{"formula": "scheelite-type ReKO4", "xc": "r2SCAN meta-GGA", "incompressibility [GPa]": 26, "experiment": "bulk modulus = 18 GPa"}
{"formula": "Co2CuCsCl8", "sg": "R-3, no. 148", "xc": "HSE06 hybrid DFT", "calculated direct band gap [eV]": 1.10}
{"formula": "orthorhombic NbKO3", "case": "biaxial ε_∥ = +1.2%, (001) plane", "xc": "DFT (PBEsol)", "frequency of the lowest Γ-point optical mode (negative values denote imaginary frequencies) [cm⁻¹]": -162.6, "one-third of the trace of the high-frequency dielectric tensor": 5.578, "n_avg (long-wavelength limit, mean over directions)": 2.362, "experiment": "unstrained NbKO3 (Amm2): electronic permittivity = 4.69, refractive index = 2.2 (single crystal, at 633 nm)"}
{"formula": "Pt2CuTe4", "sg": "Cmmm, no. 65", "xc": "r2SCAN+rVV10", "calculated E_g (with SOC) [eV]": 0.00}
{"formula": "ScLa3O6", "sg": "Ia-3, no. 206", "xc": "HSE06 hybrid DFT", "calculated E_gap [eV]": 3.97}
{"formula": "Zr2Na5F13", "sg": "C2/m, no. 12", "xc": "r2SCAN shifted to the HSE06 gap", "refractive index n (λ → ∞)": 1.43, "electronic part of the relative permittivity (ε_el)": 2.05, "n(589 nm)": 1.44, "optical birefringence (λ → ∞)": 0.010, "birefringence at 589 nm": 0.011, "reciprocal dispersive power": 85}
{"formula": "LuAlO3", "sg": "I4/mcm", "case": "electrons", "xc": "r2SCAN+SOC", "peak relaxation-time-normalized power factor at 300 K [×10¹⁰ W/(m K² s)]": 3.7, "peak relaxation-time-normalized power factor at 600 K [×10¹⁰ W/(m K² s)]": 10, "peak relaxation-time-normalized power factor at 900 K [×10¹⁰ W/(m K² s)]": 18}
{"formula": "moganite (SiO2)", "case": "Si-site P (P_Si), 8f site at (0.17, 0.25, 0.15)", "xc": "r2SCAN with HSE06 band edges", "photoluminescence linewidth at 300 K for recombination of a valence-band hole with the defect in charge state -1 [eV]": 0.94}
{"formula": "fcc Pt(110) deposited on orthorhombic MoO3(100)", "xc": "r2SCAN+rVV10", "shortest interatomic distance across the interface [Å]": 1.99, "interface dipole [eV]": -1.18}
{"formula": "Ti4SiC2Sb", "sg": "P-6m2, no. 187", "xc": "r2SCAN meta-GGA", "absorption cross section per unit volume of a small sphere in water from 400 to 700 nm [μm²/μm³]": 14, "absorption cross section per unit volume of a small sphere in water from 700 to 1350 nm [μm²/μm³]": 6.5}
{"formula": "TiBr2F", "sg": "Immm", "xc": "r2SCAN+U+rVV10", "maximum sphere-projected spin moment [μB]": 0.67}
{"formula": "Ag2Eu3(1 1 0)", "sg": "P4/mbm, no. 127", "case": "terminated by 2 Eu, with Eu beneath and, on the other side, Eu-terminated, with Ag beneath", "xc": "r2SCAN meta-GGA", "average surface energy [J/m²]": 0.67, "isotropic part of the mean tensile surface stress [N/m]": 0.6}
{"formula": "Ni3W2Si Laves phase", "xc": "r2SCAN meta-GGA", "net magnetization [μ_B/atom]": 0.26}
{"formula": "Co2Fe3", "sg": "I4/mmm, no. 139", "xc": "DFT (PBEsol)", "net magnetization [μ_B/atom]": 2.19}
{"formula": "AlLi3", "sg": "Fm-3m, no. 225", "xc": "MACE-MPA-0 (machine-learned potential)", "frequency of the lowest Γ-point optical mode (negative values denote imaginary frequencies) [cm⁻¹]": 231.4}
{"formula": "W2Ta2O11", "sg": "R-3m, no. 166", "xc": "G₀W₀@r2SCAN", "bandgap calculated with G0W0 [eV]": 4.82}
{"formula": "AgCu3Cs4", "sg": "Pmm2, no. 25", "xc": "BEEF-vdW", "frequency of the lowest Γ-point optical mode (negative values denote imaginary frequencies) [cm⁻¹]": 14.82}
{"formula": "Ba3GeO", "sg": "Pm-3m, no. 221", "xc": "MACE-MPA-0 (machine-learned potential)", "longitudinal sound speed in the polycrystalline material [km s⁻¹]": 3.649, "S-wave velocity of the polycrystalline material [km s⁻¹]": 2.039, "Debye characteristic temperature from elastic data [K]": 214.1}
{"formula": "AgCd2AlS4", "sg": "I-42m", "xc": "DFT (PBEsol)", "remark": "doubtful", "m_h* (harmonic average over directions) [m0]": 0.670}
{"formula": "Mn2CeLaSb2O2", "sg": "P4mm, no. 99", "xc": "r2SCAN meta-GGA", "modulus of the manganese nuclear quadrupole coupling e²Qq/h [MHz]": 8.96, "maximum manganese nuclear quadrupole resonance (NQR) frequency [MHz]": 2.68, "electric field gradient (EFG) V_zz at oxygen nuclei [×10²¹ V/m²]": -0.41, "asymmetry parameter of the electric field gradient at O": 0.91, "modulus of the oxygen nuclear quadrupole coupling e²Qq/h [MHz]": 0.257, "maximum oxygen nuclear quadrupole resonance (NQR) frequency [MHz]": 0.069}
{"formula": "MnNiP", "sg": "P21/m", "xc": "r2SCAN meta-GGA", "formation energy [eV per atom]": -0.64}
{"formula": "HgPbP14", "sg": "Pnma", "case": "Se on P's site, site 8d at 0.14 0.05 0.14, in the growth that favours it most", "xc": "r2SCAN with HSE06 band edges", "remark": "further charges may be stable", "formation energy for E_F in the middle of the band gap [eV]": 0.76}
{"formula": "C30H24CoN4O8", "sg": "P-1, no. 2", "xc": "r2SCAN+rVV10", "average partial charge on nitrogen by Bader partitioning [e]": -1.34, "average partial charge on hydrogen by Bader partitioning [e]": 0.21, "average partial charge on cobalt by Bader partitioning [e]": 1.43, "average partial charge on carbon by Bader partitioning [e]": 0.30, "average partial charge on oxygen by Bader partitioning [e]": -1.26}
{"formula": "amorphous Ga0.09Si0.08As0.41Te0.42", "xc": "a learned potential", "mass per unit volume [g/cm³]": 4.945, "number density (ρ_N) [atoms/nm³]": 32.076, "mean number of nearest neighbours per atom": 2.848}
{"formula": "ThTl3Sb3Se8", "sg": "R-3m, no. 166", "case": "antimony-121 Mössbauer spectra", "xc": "r2SCAN+rVV10", "chemical isomer shift of antimony with respect to InSb [mm/s]": -7.88, "electric quadrupole interaction parameter eQV_zz for antimony [mm/s]": -1.20, "electric field gradient (EFG) V_zz at antimony nuclei [×10²¹ V/m²]": 2.74, "asymmetry parameter of the electric field gradient at Sb": 0.16}
{"formula": "ZrSe2", "sg": "R-3m, no. 166", "xc": "r2SCAN+SOC", "remark": "The undoped crystal's own electrons and holes change the coefficient by 10 μV/K or more up to 10¹⁹ per cm³ at 600 K and up to 10¹⁹ at 900 K, and the second set's often at heavier doping and lower temperature too. Those values, of which some even have their sign reversed, hang on the gap, and on giving electrons and holes the same relaxation time. r2SCAN usually makes a gap too narrow. HSE06 gives these bands a gap of 0.71 eV", "thermopower S (undoped, a direction, 300 K) [uV/K]": 112, "thermopower S (undoped, a direction, 600 K) [uV/K]": -17, "thermopower S (undoped, a direction, 900 K) [uV/K]": -52, "intrinsic Seebeck coefficient along the c axis at 300 K [uV/K]": -383, "intrinsic Seebeck coefficient along the c axis at 600 K [uV/K]": -50, "intrinsic Seebeck coefficient along the c axis at 900 K [uV/K]": 14}
{"formula": "Rh6BaB4", "sg": "P6/mmm, no. 191", "xc": "r2SCAN meta-GGA", "calculated E_gap [eV]": 0.00}
{"formula": "SnGa2Sc", "sg": "P4/mmm, no. 123", "xc": "r2SCAN meta-GGA", "per-atom electron population of the occupied Sn(5s) states": 1.3, "centroid of the occupied Sn 5s PDOS (E_F = 0) [eV]": -7.62, "per-atom electron population of the occupied Sn(5p) states": 2.6, "centroid of the occupied Sn 5p PDOS (E_F = 0) [eV]": -3.83}
{"formula": "CuTaPS5", "sg": "P-1", "xc": "r2SCAN+rVV10", "shortest P–S distance [Å]": 1.97, "shortest Cu–S distance [Å]": 2.22, "shortest Ta–S distance [Å]": 2.39}
{"formula": "SnDy5Se4", "sg": "I4/m, no. 87", "xc": "r2SCAN+rVV10, at 300 K with vibrations", "phonon-corrected volume V at 300 K from the r2SCAN meta-GGA [Å³/atom]": 24.85}
{"formula": "CaF2", "sg": "Fm-3m, no. 225", "case": "Cu interstitial defect (Cu_i), in the growth regime where the defect forms most readily", "xc": "r2SCAN with HSE06 band edges", "formation energy for E_F in the middle of the band gap [eV]": 2.85}
{"formula": "PbCa3Po4", "sg": "Pmmm, no. 47", "xc": "r2SCAN+rVV10", "E above hull [meV per atom]": 14, "E_coh per atom [eV per atom]": 3.73, "theoretical density [g/cm³]": 6.90, "E_form (SOC) [eV per atom]": -1.171}